| formula | space group | theory | remark | heat of formation [eV per atom] |
|---|---|---|---|---|
| CaHfN2 | #166 | r2SCAN | - | -1.82 |
| Ir4Se3SF4 | R3m | vdW-DF3-opt1 | - | -0.77 |
| Rb3Y2UTe6 | #12 | r2SCAN+rVV10 | - | -1.52 |
| Ba2Cu3O4Br2 | #139 | r2SCAN+U | - | -1.71 |
| Hf2N2O | #139 | LDA | - | -2.47 |
| InBiS | #12 | MS-PBEl | doubtful: it includes the strain energy of another functional's geometry | -0.28 |
| La4PtAg2In | R-3m | r2SCAN | - | -0.61 |
| Co21Ni2Pt | #71 | PBEsol | - | 0.01 |